Calculated properties

formula, space group, system, experimental value, theory, remark, result
FeO, C2/m, -, "FeO (Fm-3m): refractive index = 2.32 (at 589 nm, approximate value); FeO (rocksalt, Fm-3m): electronic permittivity = 9.6 (nonstoichiometric Fe1-xO, infrared)", r²SCAN+U shifted to the HSE06 gap, -, refractive index at long wavelengths 2.15; electronic permittivity 4.62; refractive index at 589 nm 2.22; birefringence at long wavelengths 0.071; birefringence at 589 nm 0.082; onset of direct absorption at 1 per μm 3.26 eV
Fm-3m Co(100) on P4/nmm SnO(001), -, -, -, r²SCAN+rVV10, -, shortest distance across 2.58 Å; interface dipole 0.63 eV
monoclinic strontium nickel arsenide Sr2NiAs2, "C2/m, monoclinic", -, -, DFT (r2SCAN), -, field gradient Vzz (Ni) 1.91 ×10²¹ V/m²; field gradient's asymmetry (Ni) 0.99; quadrupole coupling size (Ni) 7.50 MHz; highest NQR line (Ni) 4.32 MHz
tetragonal PtSr3N2S2, "P-4m2, tetragonal", -, -, DFT (r2SCAN), -, formation energy -1.27 eV per atom
beta-Dy2B4O9, -, -, -, DFT (r2SCAN), -, bulk over shear modulus 1.81; longitudinal sound speed 6.85 km/s; transverse sound speed 3.87 km/s; mean sound speed 4.30 km/s; Debye temperature 613 K; minimum lattice thermal conductivity 1.9 W/(m K)
tetragonal radium nickel nitride Ra2NiN2, "I4/mmm, tetragonal", -, -, DFT (r2SCAN), -, formation energy -0.46 eV per atom
cubic lithium thallium titanium sulfide Li3TlTiS4, "P-43m, cubic", "lithium-site europium, growth conditions most conducive to defect formation", -, r²SCAN+rVV10 with HSE06 band edges, -, formation energy with Fermi level at valence band top (charge +2) -1.14 eV; formation energy with Fermi level at valence band top (charge +1) -0.69 eV; formation energy with Fermi level at valence band top (charge 0) 1.92 eV; formation energy with Fermi level at valence band top (charge -1) 5.13 eV
tetragonal Pt-Ni-Ag compound Pt5NiAg4, "P4/mmm, tetragonal", -, -, MACE-MPA-0 (machine-learned potential), -, shear modulus (Hill average) 50.03 GPa; Young's modulus (Hill average) 134.9 GPa; elastic constant C11 262.3 GPa; elastic constant C12 71.29 GPa; elastic constant C13 120.6 GPa; elastic constant C33 187.2 GPa
tetragonal silver iron tin sulfide Ag2FeSnS4, "I-42m, tetragonal", at 300 kelvin, -, DFT (r2SCAN), -, cubic forces at classical thermal displacements percent of harmonic 23; four phonon percent of heat carrying phonons scattering 31; tunnelling percent of conductivity 9
cubic Na3AsS3 (sodium thioarsenite), "P213, cubic", "arsenic-site germanium, growth conditions most conducive to defect formation", -, r²SCAN with HSE06 band edges, -, formation energy with Fermi level at valence band top (charge +1) -0.03 eV; formation energy with Fermi level at valence band top (charge 0) 1.04 eV; formation energy with Fermi level at valence band top (charge -1) 2.62 eV
LaTiVO6, P3, -, -, DFT (r2SCAN), -, theoretical band gap 2.95 eV
Nb2O5 (111) [C2/c] deposited on LuTaO4 (010) [P2/c], -, -, -, r²SCAN+rVV10, -, work of separation 0.885 J/m²; shortest distance across 2.11 Å; interface dipole 0.209 eV
trigonal IrPdTeO6, "P-31c, trigonal", -, -, DFT (r2SCAN), -, nearest neighbours (Te–O) 1.96 Å; nearest neighbours (Ir–O) 1.99 Å; nearest neighbours (Pd–O) 2.22 Å
alpha-tin(II) sulfide, -, -, "band gap = 1.08 eV (orthorhombic, single crystal, 300 K, indirect, optical absorption)", hybrid DFT (HSE06), -, theoretical band gap 1.36 eV
Ni2CoSbO6, P1, -, -, DFT (r2SCAN), -, mean spins with what they induce (Co) 3.72 μB
bilayer ZnPS3, -, -, -, r²SCAN+rVV10, -, normal stiffness 54.5 GPa/nm; shear stiffness 12.3 GPa/nm; gap between the layers' outermost nuclei 3.283 Å
orthorhombic yttrium gallium sulfide Y3GaS6, "Cmc21, orthorhombic", -, -, DFT (r2SCAN), -, elastic constant (C44) 25.3 GPa; elastic constant (C55) 27.0 GPa; elastic constant (C66) 24.7 GPa
claudetite (arsenic(III) oxide), -, -, -, r²SCAN+rVV10, -, mean electron effective mass 1.40 electron masses
orthorhombic copper magnesium nickel oxide CuMg14NiO16, "Pmmm, orthorhombic", -, -, r²SCAN+U, -, volume 9.3 Å³ per atom
rhombohedral In2Pb2STe4, "R3m, rhombohedral", -, -, r²SCAN+rVV10, -, density 7.026 g/cm³; mean distance to the nearest neighbour 2.919 Å; lattice constant a 4.286 Å; lattice constant c 52.89 Å; mean distance from the In site to its 6 nearest neighbours 3.023 Å
monoclinic SiSSe, "P21/c, monoclinic", "two-dimensional (2D) nanosheet, 1-layer", -, r²SCAN+D3(BJ), -, surface electron affinity 3.18 eV
NaCl-type hafnium monoboride, -, -, -, v2-sregTM, -, density of states within about 0.4 eV of the Fermi level 0.595 states/eV per atom
ScIrFeB2, I-4m2, -, -, LDA (VWN), -, density of states within about 0.2 eV of the Fermi level 0.818 states/eV per atom; spin polarisation near the Fermi level -40.88 %; largest spin moment on one atom 1.472 μB
C4H4ON2S, P-1, -, -, r²SCAN+rVV10, -, mean on site force constant (C) 805 N/m; mean on site force constant (H) 232 N/m; mean on site force constant (O) 441 N/m; mean on site force constant (N) 806 N/m; mean on site force constant (S) 210 N/m
monoclinic potassium plutonium oxide KPuO4, "C2/c, monoclinic", -, -, r²SCAN+U, -, volume 16.0 Å³ per atom
monoclinic PdPt5Ge2Si, "Cm, monoclinic", "neutral vacant platinum site (site 1 of 3), 27 atoms per supercell, pure elements as reference", -, r²SCAN+D3(BJ), doubtful: it includes the strain energy of another functional's geometry, formation energy 0.58 eV
tetragonal ZnBeSi2As4, "I-4, tetragonal", -, -, HSE06 with spin–orbit coupling, -, "undoped conductivity over relaxation time (a, 900 K) 0.00037 ×10¹⁸ per Ω m s; undoped conductivity over relaxation time (c, 900 K) 0.00037 ×10¹⁸ per Ω m s"
Ba2MgInZn2Ga4, C222, -0.5% biaxial strain in the (001) plane, -, DFT (r2SCAN), -, longest distance from Ba to its first shell of neighbours 3.630 Å; strain normal to the (001) plane 0.332 %
triclinic ordered Zr4Zn1.5Cd0.5O, "P1, triclinic", -, -, r²SCAN+D3(BJ)-ATM, -, density of states within about 0.4 eV of the Fermi level 0.716 states/eV per atom
triclinic lithium copper uranium sulfide Li3CuU2S6, "P-1, triclinic", -, -, DFT (r2SCAN), -, magnetisation 0.19 T; spin polarisation at Fermi level 100 %
In2ZnZrN4, Pm, -, -, DFT (r2SCAN), -, lowest optical phonon at the zone centre (negative if imaginary) 88.87 cm⁻¹
HfO2, Pca21, Mg on Hf's site next to Zr on Hf's site, -, hybrid DFT (HSE06), the host may rearrange around Mg_Hf–Zr_Hf(+1), transition level above valence band (+1/0) 0.71 eV; transition level below conduction band (+1/0) 5.37 eV